Simulation summary

Q: What does DFT (r2SCAN) give for Ba2Mn2NpN6 in R-3m, No. 166?
A: The magnetic moment is 0.00 μB/atom.

Task: estimate the r2SCAN+rVV10 result for SrBi2Se4 in Cmcm, No. 63.
Answer: distance to the convex hull 34 meV atom⁻¹, cohesive energy of the solid 3.52 eV atom⁻¹, mass per unit volume 6.66 g/cm³ and ΔH_f (incl. SOC) -0.883 eV atom⁻¹

Task: estimate the r2SCAN+D4 result for MoI2 in Cmce.
Answer: calculated direct gap E_g^dir 1.90 eV

Q: What does HSE06+SOC give for hole carriers in thallium(I) hexafluoroantimonate (TlSbF6) in R-3m, No. 166?
A: The maximum power factor per unit relaxation time (PF/τ) at 300 K is 24 ×10¹⁰ W/(m K² s), the maximum power factor per unit relaxation time (PF/τ) at 600 K is 33 ×10¹⁰ W/(m K² s) and the maximum power factor per unit relaxation time (PF/τ) at 900 K is 35 ×10¹⁰ W/(m K² s).

Task: estimate the r2SCAN+rVV10 with HSE06 band edges result for the BaBr2(100) [Pnma]/ZrO2(100) [Pca21] heterointerface.
Answer: valence band offset E_v(BaBr2) − E_v(ZrO2) 0.878 eV and conduction band offset E_c(BaBr2) − E_c(ZrO2) 0.569 eV

Q: What does hybrid DFT (HSE06) give for antifluorite K2PtCl6 in Fm-3m?
A: The calculated band gap is 3.07 eV.

Task: estimate the SevenNet-l3i5 (machine-learned potential) result for Rh2CuZn3 in Cmmm, No. 65.
Answer: softest optical mode frequency at q = 0 (negative if unstable) 82.89 cm-1

Q: What does r2SCAN+SOC give for Cs2Si2Se5 in C2/c?
A: The spin splitting of the valence band is 0.00 meV, the valence-band spin-splitting coefficient α is 0.00 eV Å, the CB spin splitting is 0.00 meV and the spin-splitting parameter α of the conduction band is 0.00 eV Å.

Q: What does DFT (r2SCAN) give for CaScAu4Zn2 in R-3m, No. 166?
A: The bare intraband plasma frequency ħω_p is 5.58 eV, the smallest principal Drude plasma energy ħω_p is 3.82 eV, the lowest plasmon energy is 11.63 eV, the plasmonic quality factor −ε_1/ε_2 at 633 nm is 0.84, the opaque-surface solar absorptance α_sol is 28 % and the luminous transmittance T_lum for a 10 nm thin film is 36 %.

Q: What does r2SCAN+rVV10 give for Na3Mn2PaTe6 in C2/m, No. 12?
A: The magnetic moment is 0.00 μB/atom.

Task: estimate the r2SCAN+SOC result for electrons in SbS in P-3m1 (remark: The undoped crystal's own electrons and holes change the coefficient by 10 μV/K or more up to 10¹⁹ per cm³ at 300 K, up to 10²⁰ at 600 K and up to 10²⁰ at 900 K, and the second set's often at heavier doping and lower temperature too. Those values hang on the gap, and on giving electrons and holes the same relaxation time. r2SCAN usually makes a gap too narrow. HSE06 gives these bands a gap of 0.05 eV).
Answer: thermopower S with 1e+18 carriers/cm³ at 900 K -24 μV K⁻¹, thermopower S with 1e+19 carriers/cm³ at 900 K -26 μV K⁻¹, thermopower S with 1e+20 carriers/cm³ at 900 K -43 μV K⁻¹ and thermopower S with 1e+21 carriers/cm³ at 900 K -92 μV K⁻¹

Q: What does r2SCAN+rVV10 give for Cs3Cd2SnCl9 in P-3m1, No. 164?
A: The distance to the convex hull is 6 meV atom⁻¹, the cohesive energy of the solid is 3.16 eV atom⁻¹, the mass per unit volume is 3.91 g/cm³ and the ΔH_f (incl. SOC) is -1.808 eV atom⁻¹.

Q: What does r2SCAN+rVV10 give for FePtTe4 in P2/m?
A: The ħω_p is 2.35 eV, the root mean square (RMS) electron velocity on the Fermi surface is 3.57 ×10⁵ m/s, the ρ_0 × λ is 35.9 ×10⁻¹⁶ Ω m², the min. plasma freq. is 2.01 eV, the maximum plasma frequency is 2.51 eV and the ρ_0λ along the best axis is 30.3 ×10⁻¹⁶ Ω m².

Task: estimate the DFT (r2SCAN) result for CaIr2Al3 in Cmcm, No. 63.
Answer: C44 68.5 GPa, C55 37.2 GPa and C66 31.4 GPa

Q: What does r2SCAN+rVV10 give for BaGaSbF in P4/nmm, No. 129?
A: The reflectance at 450 nm is 31 %, the reflectance at 550 nm is 44 %, the reflectance at 633 nm is 36 % and the reflectance at 650 nm is 34 %.

Q: What does hybrid DFT (HSE06) give for interstitial Lu in X2-Lu2SiO5 in C2/c?
A: The (3+/2+) charge transition level above the VBM is 4.73 eV, the (3+/2+) charge transition level below the CBM is 1.53 eV, the (2+/+) charge transition level above the VBM is 5.30 eV, the (2+/+) charge transition level below the CBM is 0.95 eV, the (+/0) charge transition level above the VBM is 5.66 eV and the (+/0) charge transition level below the CBM is 0.59 eV.

Task: estimate the r2SCAN+rVV10 result for an YGa2(11-20) [P6/mmm]/Cu(110) [Fm-3m] stack, lattice match 3.
Answer: work of interfacial separation 2.78 J m-2, minimum distance across the interface d_min 2.32 Å and contact potential difference -0.0938 eV

Q: What does DFT (r2SCAN) give for SrNi2Cu in R-3m?
A: The incompressibility is 76 GPa.

Q: What does DFT (r2SCAN) give for BiAlV2O8 in P-3m1, No. 164?
A: The calculated direct gap E_g^dir is 3.07 eV and the calculated E_gap with SO coupling is 2.41 eV.

Q: What does DFT (r2SCAN) give for Fe3Co in P2/m?
A: The ΔH_f is -0.10 eV atom⁻¹.

Q: What does hybrid DFT (HSE06) give for CaMn3O4 in Pmn21?
A: The maximum on-site magnetic moment is 4.01 μ_B, the saturation magnetization is 0.00 T and the energy gain of the FM state over the most stable alternative spin configuration is -113 meV per magnetic atom.

Q: What does r2SCAN+rVV10 give for Ag3PuBr7 in Cm, No. 8?
A: The effective mass of electrons along the crystallographic b axis is 16 mₑ and the electron effective mass at 8° from the c axis is 18 mₑ.

Q: What does r2SCAN+rVV10 with HSE06 band edges give for the Zn2SnO4(100) [Imma] [spinel (110)]/YF3(010) [Pnma] heterointerface?
A: The valence band offset E_v(Zn2SnO4) − E_v(YF3) is 4.00 eV and the conduction band offset E_c(Zn2SnO4) − E_c(YF3) is -3.50 eV.

Task: estimate the PBEsol+DMFT result for MgNi2 in Pnma, No. 62.
Answer: highest long-lived on-site d-electron moment in the paramagnetic (PM) phase 0.152 μ_B, maximum instantaneous local moment of a d shell 0.946 μ_B and quasiparticle mass enhancement 1/Z 1.733